Computed values

GaPtLa2 (P21/m); r2SCAN+D3(BJ); N(E) within ~0.4 eV of EF: 0.849 states/eV per atom